Computed values

* CALYO (CaYAlO₄) (#63): DFT (r2SCAN) unit cell volume 312.8 Å³, number of atoms in the cell 28
* ordered TaAs₀.₂₅P₀.₇₅ (#5): DFT (PBEsol) unit cell volume (16 atoms) 254.3 Å³, volume per atom 15.89 Å³
* Sr7ZnAl12O24Se2 (R3m): hybrid DFT (HSE06) unit cell volume (hexagonal axes) 2345 Å³, number of formula units Z 3
* TaRu₂ (#227): DFT (r2SCAN) unit cell volume (Z = 8) 367.5 Å³, volume per atom 15.31 Å³
* Sr2ZrHfO6 (P21/c): SevenNet-0 (machine-learned potential) unit cell volume (20 atoms) 282.1 Å³
* rock-salt lanthanum bismuthide: r2SCAN+rVV10 unit cell volume 290.9 Å³, number of formula units Z 4
* SiGeS₄ (#88): r2SCAN+D3(BJ) unit cell volume 515.9 Å³, number of formula units Z 4
* Sc₂SbS (#62): DFT (PBEsol) unit cell volume 341.3 Å³, number of formula units Z 4